Simulation summary

Within r²SCAN+D4, Be1 Te5 Zn4 (I-4m2, no. 119) is found to have a calculated minimum direct band gap of 2.107 eV.